Simulation summary

Formula & Symmetry & Theory & Result \\
\hline
AgCrZrS$_4$ & No. 10 & DFT (r2SCAN) & absolute value of eQV_zz/h at the zirconium nucleus 6.56 MHz; highest-frequency Zr NQR line 1.79 MHz \\
Sr$_3$CaMn$_2$O$_5$S$_2$ & No. 119 & r2SCAN+SOC & magnetocrystalline anisotropy constant 0.87 MJ/m³; magnetocrystalline anisotropy (MCA) 0.58 meV per magnetic atom \\